{"compound": "La₄PSe₃", "space_group": "Pm-3m", "method": "PBEsol", "unit cell volume (8 atoms) [Å³]": 216.4}